* monoclinic Ag3Pd2Sr2 [C2/m, monoclinic]: r2SCAN meta-GGA CIELAB lightness 75, CIELAB a* (+ red, − green) 3, color parameter b* 5, CIELAB chroma C* 6
* tetragonal AlZn7La2 [P-4m2, tetragonal]: r2SCAN meta-GGA CIELAB lightness 79, CIELAB a* (+ red, − green) 0.00, color parameter b* -1, CIELAB chroma C* 2